Task: estimate the DFT (PBEsol) result for cubic HfTaNbIr [No. 216].
Answer: energy of formation -0.4 eV per atom

Q: What does r2SCAN+U and HSE06 give for tetragonal Ag3Ni2F7 [No. 139]?
A: The highest polar longitudinal frequency is 557 cm-1.

Task: estimate the r2SCAN+U result for orthorhombic MnGa2SbO8 [No. 65].
Answer: states at Fermi level with spin-orbit coupling 0.19 per eV per atom

Task: estimate the r2SCAN + SOC result for cubic NbCoNiIn [No. 216].
Answer: orbital moments (spins along [1 −1 1], Co) 0.055 μB and orbital moments (spins along [110], Co) 0.060 μB

Q: What does PET-OMAD-S (machine-learned potential) give for monoclinic Pb4SSe2Te [No. 12]?
A: The lowest optical phonon at the zone centre (negative if imaginary) is 35.06 cm⁻¹.

Q: What does DFT (r2SCAN) give for orthorhombic Li2BeCl4 [No. 62]?
A: The vibrational free energy (50 K) is 43 meV/atom, the vibrational free energy (100 K) is 41 meV/atom, the vibrational free energy (200 K) is 26 meV/atom, the vibrational free energy (298 K) is 1 meV/atom, the vibrational free energy (600 K) is -115 meV/atom and the vibrational free energy (1000 K) is -326 meV/atom.

Q: What does HSE12s give for tetragonal FeCd2Ag [No. 123] (ε_biax = +3% in the (001) plane) (remark: doubtful)?
A: The lowest optical phonon at the zone centre (negative if imaginary) is 74.08 cm⁻¹.

Q: What does DFT (r2SCAN) give for orthorhombic CuSi2P3 [No. 44]?
A: The vibrational free energy (50 K) is 56 meV/atom, the vibrational free energy (100 K) is 55 meV/atom, the vibrational free energy (200 K) is 45 meV/atom, the vibrational free energy (298 K) is 26 meV/atom, the vibrational free energy (600 K) is -68 meV/atom and the vibrational free energy (1000 K) is -249 meV/atom.